{"formula": "Ba2CoFeO6", "sg": "Cc", "xc": "r2SCAN+U", "unit-cell volume (Z = 4) [Å³]": 520.4}
{"formula": "SrGaSiH", "sg": "P3m1", "xc": "DFT (PBEsol)", "unit-cell volume (Z = 1) [Å³]": 73.08}
{"formula": "AuInV4Se8", "sg": "F-43m", "xc": "MACE-MPA-0 (machine-learned potential)", "unit-cell volume [Å³]": 1268, "number of atoms in the cell": 56}
{"formula": "Hf3N2", "sg": "R3m", "xc": "r2SCAN meta-GGA", "unit-cell volume (hexagonal axes, 15 atoms) [Å³]": 208.5}
{"formula": "selenium", "sg": "I4/mmm", "xc": "rev-vdW-DF2", "remark": "doubtful", "unit-cell volume [Å³]": 101.8, "number of atoms in the cell": 4, "volume per atom [Å³]": 25.44}
{"formula": "Na2LaYTeS3", "sg": "Pm", "xc": "DFT (PBEsol)", "unit-cell volume [Å³]": 205.2, "number of atoms in the cell": 8}
{"formula": "TmPtSi", "sg": "Pnma", "xc": "DFT (PBE)", "unit-cell volume [Å³]": 219.0, "number of formula units Z": 4}
{"formula": "TaNbTc2", "sg": "Fm-3m", "xc": "r2SCAN meta-GGA", "unit-cell volume [Å³]": 255.7, "number of formula units Z": 4}
{"formula": "Cd3Se2Te", "sg": "Imm2", "xc": "HSE06 hybrid DFT", "unit-cell volume [Å³]": 371.9, "number of atoms in the cell": 12, "volume per atom [Å³]": 30.99}
{"formula": "SnO2", "sg": "P6222", "xc": "SevenNet-0 (machine-learned potential)", "unit-cell volume [Å³]": 210.4, "number of formula units Z": 3}
{"formula": "CdGa4S7", "sg": "C2/c", "xc": "MACE-MPA-0 (machine-learned potential)", "unit-cell volume (48 atoms) [Å³]": 1136}
{"formula": "CuCdGaS3", "sg": "I-42d", "xc": "r2SCAN meta-GGA", "unit-cell volume [Å³]": 992.2, "number of formula units Z": 8, "volume per atom [Å³]": 20.67}